We ran PBEsol on Cd3Hg2Se5 (space group R3m) (+0.5% biaxial strain in the (10-10) plane) and found that its strain energy is 0.288 meV per atom and its mean in-plane stress (negative in compression) is 0.331 GPa.
We ran r2SCAN on La6Sn2CO (space group Fm-3m, No. 225) (remark: metallic, and in good metals electrons carry most of the heat) and found that its B/G ratio is 1.73, its vl is 4.29 km/s, its vt is 2.45 km/s, its average speed of sound is 2.72 km/s, its Debye temperature TD is 269 K and its theoretical minimum κL is 0.57 W/(m K).
We ran r2SCAN on Gd3AlO6 (space group Cmc21) and found that its phonon contribution to the Helmholtz free energy (T = 50 K) is 63 meV per atom, its phonon contribution to the Helmholtz free energy (T = 100 K) is 62 meV per atom, its phonon contribution to the Helmholtz free energy (T = 200 K) is 52 meV per atom, its phonon contribution to the Helmholtz free energy (T = 298 K) is 34 meV per atom, its phonon contribution to the Helmholtz free energy (T = 600 K) is -57 meV per atom and its phonon contribution to the Helmholtz free energy (T = 1000 K) is -233 meV per atom.
When SnTe (space group Pnma, No. 62) is calculated with HSE06, the theoretical 1L band gap is 1.11 eV.
When Ca2HfS4 (space group Cmmm, No. 65) is calculated with r2SCAN, the theoretical minimum vertical band gap in the presence of SOC is 2.06 eV.
We ran r²SCAN+rVV10 shifted to the HSE06 gap on SrSn5Se6 (space group C2/m, No. 12) and found that its nb(589 nm) is 4.73, its index of refraction at 589 nm for light polarized 11° from the c-axis is 4.50 and its index of refraction at 31° to the a-axis for a wavelength of 589 nm is 5.02.
When holes in BeZnGe2As4 (space group I-4) is calculated with HSE06 with spin–orbit coupling, the maximum S²σ/τ at 300 K is 7.5 ×10¹⁰ W/(m K² s), the maximum S²σ/τ at 600 K is 28 ×10¹⁰ W/(m K² s) and the maximum S²σ/τ at 900 K is 58 ×10¹⁰ W/(m K² s).
When chalcopyrite MgSiAs2 (-1.5% (001) biaxial strain) is calculated with PBEsol, the atomic volume is 23 Å³ per atom.
We ran r2SCAN on a neutral vacant silicon site in wollastonite (CaSiO3) (space group P-1, No. 2) (Wyckoff 2i, x = 0.23, y = 0.11, z = 0.31, silicon-rich growth) and found that its ΔM_net is 0.0 μ_B.
We ran r2SCAN on Ti3Ir2Pd (space group P4/mmm) and found that its ρλ along the worst axis is 23.1 ×10⁻¹⁶ Ω m² and its spin polarisation of the current is 16 %.
When the cubic TaN(100)/Ca2Si(100) interface is calculated with r²SCAN+rVV10 with HSE06 band edges (remark: this method failed a lab check: a barrier's change between two metals on one substrate), the n-type SBH is 0.48 eV and the p-type SBH is 0.20 eV.
When Ni2ScNbO6 (space group R3, No. 146) is calculated with r²SCAN+U, the highest magnetic moment on any atom is 1.70 μ_B, the magnetization is 0.00 T and the min(E_non-FM) − EFM is -3 meV per magnetic atom.